Calculated properties

trigonal Cu2Pd3Mg [P-3m1, no. 164] | DFT-LDA (remark: doubtful: it includes the strain energy of another functional's geometry) | energy of formation -0.35 eV/atom